Simulation summary

Compound & Space group & System & Method & Remark & Result \\
\hline
MoRu$_{2}$ & - & (0001)-cut slab, about 13 Å thick, with Co for the outermost Ru & PBEsol+DMFT & - & electronic heat capacity coefficient γ 15.225 mJ/(mol K²) \\
Hf$_{3}$Pd$_{4}$P$_{3}$ & Pnma & - & r2SCAN meta-GGA & - & energy above hull 26 meV/atom; cohesive energy 5.59 eV/atom; states at Fermi level 0.43 per eV per atom; unenhanced Sommerfeld coefficient 10.2 mJ/(mol K²); density 11.28 g/cm³; formation energy with spin-orbit coupling -1.019 eV/atom \\
ZnPtS$_{2}$ & P4$_{2}$/mmc & - & PET-MAD, harmonic, at constant volume, on a structure that the potential relaxed and DFT didn't & - & harmonic heat capacity at 298 K by a learned potential 88.8 J/(mol K) \\
ZnGeF$_{4}$ & P$\bar{1}$ & - & r²SCAN+rVV10 & - & isochoric heat capacity (50 K) 33.0 J/(mol K); isochoric heat capacity (100 K) 71.4 J/(mol K); isochoric heat capacity (200 K) 113.4 J/(mol K); isochoric heat capacity (298 K) 130.2 J/(mol K); isochoric heat capacity (600 K) 144.0 J/(mol K); isochoric heat capacity (1000 K) 147.6 J/(mol K) \\
YScZnNi & F$\bar{4}$3m & - & PBEsol+DMFT & - & electronic heat capacity coefficient γ 6.252 mJ/(mol K²) \\
NiCu$_{5}$Zn$_{6}$ & Cmmm & - & r2SCAN meta-GGA & - & energy above hull 6 meV/atom; cohesive energy 2.87 eV/atom; states at Fermi level 0.28 per eV per atom; unenhanced Sommerfeld coefficient 7.8 mJ/(mol K²); density 8.66 g/cm³ \\
Y$_{6}$Ge$_{2}$SiTe$_{3}$ & C2/m & - & r²SCAN+rVV10 & - & energy above hull 6 meV/atom; cohesive energy 5.27 eV/atom; states at Fermi level 0.11 per eV per atom; unenhanced Sommerfeld coefficient 3.1 mJ/(mol K²); density 5.51 g/cm³; formation energy with spin-orbit coupling -1.386 eV/atom \\
Ti3W2Re3 & Immm & - & r²SCAN, harmonic, at constant volume & - & harmonic heat capacity at 298 K by r2SCAN 183.2 J/(mol K) \\
Pt$_{3}$Bi$_{2}$Te$_{2}$ & C2/m & - & r2SCAN meta-GGA & - & energy above hull 61 meV/atom; cohesive energy 4.02 eV/atom; states at Fermi level 0.51 per eV per atom; unenhanced Sommerfeld coefficient 8.40 mJ/(mol K²); density 12.29 g/cm³; formation energy with spin-orbit coupling -0.214 eV/atom \\
Au$_{5}$Sn:Fe,Zn (3 Fe_Au per 20 Au sites, 2 Zn_Sn per 4 Sn sites) & - & - & r2SCAN meta-GGA & - & volume change on forming from the elements -1.09 %; heat of formation -0.00289 eV/atom; energy above competing phases 0.080 eV/atom \\
AgBi$_{2}$RuO$_{8}$ & Cmmm & - & r2SCAN meta-GGA & - & vibrational entropy (50 K) 24 J/(mol K); vibrational entropy (100 K) 78 J/(mol K); vibrational entropy (200 K) 187 J/(mol K); vibrational entropy (298 K) 277 J/(mol K); vibrational entropy (600 K) 464 J/(mol K); vibrational entropy (1000 K) 612 J/(mol K) \\
Pd8In2Sn & Immm & - & r2SCAN meta-GGA & - & energy above hull 58 meV/atom; cohesive energy 4.18 eV/atom; states at Fermi level 0.32 per eV per atom; unenhanced Sommerfeld coefficient 8.2 mJ/(mol K²); density 10.7 g/cm³; formation energy with spin-orbit coupling -0.457 eV/atom \\
Mn$_{3}$Pd$_{3}$Pt$_{2}$ & Cmmm & - & r2SCAN meta-GGA & - & energy above hull 8 meV/atom; cohesive energy 4.72 eV/atom; states at Fermi level 0.41 per eV per atom; unenhanced Sommerfeld coefficient 7.76 mJ/(mol K²); density 12.25 g/cm³; formation energy with spin-orbit coupling -0.540 eV/atom \\
Ag$_{4}$Zn$_{4}$In & I4/mmm & - & r2SCAN meta-GGA & - & energy above hull 64 meV/atom; cohesive energy 2.19 eV/atom; states at Fermi level 0.25 per eV per atom; unenhanced Sommerfeld coefficient 5.22 mJ/(mol K²); density 9.06 g/cm³ \\
ordered Co$_{3}$Al$_{0.5}$Ga$_{0.5}$ & P4/mmm & -0.75% biaxial strain in the (110) plane & PBEsol+DMFT & - & electronic heat capacity coefficient γ 49.64 mJ/(mol K²) \\
SnAsN & P2$_{1}$/c & - & r²SCAN+rVV10 & - & energy above hull 105 meV/atom; cohesive energy 3.75 eV/atom; states at Fermi level 0.16 per eV per atom; unenhanced Sommerfeld coefficient 1.17 mJ/(mol K²); density 4.58 g/cm³; formation energy with spin-orbit coupling 0.030 eV/atom \\
AgTa$_{2}$Te$_{4}$ & Pm & - & r²SCAN+rVV10 & - & energy above hull 24 meV/atom; cohesive energy 4.61 eV/atom; states at Fermi level 0.39 per eV per atom; unenhanced Sommerfeld coefficient 6.37 mJ/(mol K²); density 9.06 g/cm³; formation energy with spin-orbit coupling -0.340 eV/atom \\
orthorhombic Li$_{2}$NiO$_{2}$ & - & - & r²SCAN+U & - & vibrational entropy (50 K) 2.0 J/(mol K); vibrational entropy (100 K) 10.5 J/(mol K); vibrational entropy (200 K) 40.0 J/(mol K); vibrational entropy (298 K) 70.5 J/(mol K); vibrational entropy (600 K) 142.5 J/(mol K); vibrational entropy (1000 K) 202.5 J/(mol K) \\
Ca$_{3}$Au$_{8}$Al$_{3}$ & C2/m & - & r2SCAN meta-GGA & - & energy above hull 3 meV/atom; cohesive energy 3.87 eV/atom; states at Fermi level 0.37 per eV per atom; unenhanced Sommerfeld coefficient 12.0 mJ/(mol K²); density 10.48 g/cm³; formation energy with spin-orbit coupling -0.714 eV/atom \\
Zr$_{2}$Co & I4/mcm & - & r2SCAN meta-GGA & - & isochoric heat capacity (50 K) 23.4 J/(mol K); isochoric heat capacity (100 K) 52.2 J/(mol K); isochoric heat capacity (200 K) 68.1 J/(mol K); isochoric heat capacity (298 K) 71.7 J/(mol K); isochoric heat capacity (600 K) 74.1 J/(mol K); isochoric heat capacity (1000 K) 74.4 J/(mol K) \\
BaAg2Ga & P63/mmc & - & r2SCAN meta-GGA & - & energy above hull 68 meV/atom; cohesive energy 2.92 eV/atom; states at Fermi level 0.52 per eV per atom; unenhanced Sommerfeld coefficient 4.92 mJ/(mol K²); density 6.60 g/cm³ \\
WPt$_{9}$Zn$_{2}$ & P4/mmm & - & r2SCAN meta-GGA & - & energy above hull 0.0 meV/atom; cohesive energy 5.54 eV/atom; states at Fermi level 0.61 per eV per atom; unenhanced Sommerfeld coefficient 17.2 mJ/(mol K²); density 19.17 g/cm³; formation energy with spin-orbit coupling -0.344 eV/atom \\
glassy 70.1SiO$_{2}$–26La$_{2}$O$_{3}$–3.9B$_{2}$O$_{3}$ (mol%) & - & - & r²SCAN+rVV10 & a learned potential made the glass & vibrational entropy at 300 K 2.23 k_B per atom; zero-point energy 85.8 meV/atom \\
Zr3O3N2 & Cmc21 & - & r2SCAN meta-GGA & - & isochoric heat capacity (50 K) 17.6 J/(mol K); isochoric heat capacity (100 K) 57.6 J/(mol K); isochoric heat capacity (200 K) 118.4 J/(mol K); isochoric heat capacity (298 K) 150.4 J/(mol K); isochoric heat capacity (600 K) 184.0 J/(mol K); isochoric heat capacity (1000 K) 193.6 J/(mol K) \\